First-principles data

Q: What does DFT-r2SCAN give for the 121Sb Mössbauer spectrum of ScRh2Sb in Fm-3m?
A: The isomeric shift of Sb referred to InSb is 3.17 mm/s and the Sb quadrupole coupling constant is 0.00 mm/s.

Task: estimate the DFT-r2SCAN result for H₆LiMnRb₂ in P3̄m1, trigonal.
Answer: m_h* (∥ c) 36 m_e

Task: estimate the r²SCAN+rVV10 with HSE06 band edges result for a La dopant on a Ba site in rock-salt barium telluride (at the allowed chemical potentials that minimize its formation energy).
Answer: E_form at the VBM (q = +1) -1.88 eV and E_form at the VBM (q = 0) 0.38 eV

Task: estimate the DFT-r2SCAN result for Co₄Ni₃ in Immm, orthorhombic.
Answer: intensity reflection coefficient at 450 nm 65 %, intensity reflection coefficient at 550 nm 61 %, intensity reflection coefficient at 633 nm 63 % and intensity reflection coefficient at 650 nm 65 %

Q: What does DFT-HSE06 give for COTi₂ in R3m, rhombohedral?
A: The V/N is 10 Å^3/atom.

Task: estimate the DFT-PBEsol result for AsI₆InK₂ in R3, rhombohedral.
Answer: calculated band gap 0.2 eV

Q: What does r²SCAN+U give for BaFeO₈Se₂ in P1̄, triclinic?
A: The average spin moment per Fe atom including induced moments is 4 Bohr magnetons.

Q: What does DFT-r2SCAN give for NaClO₄·H₂O in C2/c, monoclinic?
A: The vibrational frequency with the highest IR intensity is 1091 cm^-1, the intensity of the strongest IR band is 526 km/mol, the total intensity of the IR-active modes is 3912 km/mol and the largest ω_LO among the polar modes is 3759 cm^-1.

Task: estimate the DFT-PBEsol result for LaMgP₂Pt₂ in P3̄m1, trigonal.
Answer: volumetric mass density 9.273 g cm⁻³, average nearest-neighbor distance ⟨d_NN⟩ 2.564 Å, lattice constant a 4.075 Å, lattice constant c 7.663 Å and mean Pt-site bond distance (CN = 7) 2.699 Å

Task: estimate the DFT-r2SCAN result for CaGaMg₃ in P2₁/m, monoclinic.
Answer: average QTAIM atomic volume of Ca 17.9 Å³, average QTAIM atomic volume of Mg 17.9 Å³ and average QTAIM atomic volume of Ga 51.6 Å³

Q: What does DFT-r2SCAN give for NiPd2Au in R-3m?
A: The formation energy is 0.0 eV atom⁻¹.

Task: estimate the r²SCAN+rVV10 result for C₁₃H₁₃N₄O₇P in P1̄, triclinic.
Answer: formation energy -0.2 eV atom⁻¹